Simulation summary

Calculations on Co4HfNbSi4 (space group Cmmm, no. 65) with GGA-PBEsol yield a phonon-limited resistivity at 300 K of 14 μΩ cm.